Computed values

We ran SevenNet-0 (machine-learned potential) on Cd₆Se₅Te in P3m1 and found that its unit cell volume (Z = 1) is 371.4 Å³. When Pt3Cu5 in R-3m is calculated with HISS, the unit cell volume (hexagonal axes) is 319.6 Å³ and the number of atoms in the cell is 24. We ran r²SCAN on CdZr₂N in P6₃/mmc and found that its unit cell volume is 140.4 Å³, its number of atoms in the cell is 8 and its volume per atom is 17.55 Å³. When ordered Sc₀.₇₅Ga₀.₂₅N in Pmmm is calculated with PET-OMat-S (machine-learned potential), the unit cell volume (8 atoms) is 89.33 Å³. We ran HSE06 on MnMgCu₉TlSb₄S₁₃ in C2 and found that its unit cell volume is 1217 Å³ and its number of atoms in the cell is 58. We ran r²SCAN on Sr6Ni in Cmcm and found that its unit cell volume (28 atoms) is 1345 Å³. When HfTm₂Cs₂S₆ in C2/m is calculated with r²SCAN+rVV10, the unit cell volume (Z = 2) is 630.3 Å³. We ran PBE+D3 on LaGa2 in P6/mmm and found that its unit cell volume (Z = 1) is 70.72 Å³. When Nb₃C₂ in P3̄m1 is calculated with r²SCAN, the unit cell volume (5 atoms) is 65.42 Å³. We ran PBEsol on TiBaSe₃ in P4mm and found that its unit cell volume is 124.7 Å³ and its number of formula units Z is 1. When Co₁₀WMoTa₄ in Fmmm is calculated with MS-B86bl, the unit cell volume is 797.7 Å³ and the number of formula units Z is 4. When AuAgBr₃Cl in Cc is calculated with r²SCAN+rVV10, the unit cell volume is 616.6 Å³ and the number of atoms in the cell is 24. We ran MS2 on Sn3Pb in I-42d and found that its unit cell volume is 444.8 Å³ and its number of atoms in the cell is 16. We ran MACE-MPA-0 (machine-learned potential) on Sn₂ZnMgO₆ in R3 and found that its unit cell volume (hexagonal axes, 30 atoms) is 353.8 Å³. When SnGa₄Ca₂Ge in Cmmm is calculated with r²SCAN, the unit cell volume is 339.0 Å³, the number of atoms in the cell is 16 and the volume per atom is 21.18 Å³. We ran rVV10 on C₁₀H₆Cl₂CuI₄N₂ in P1̄ and found that its unit cell volume is 433.3 Å³ and its number of atoms in the cell is 25.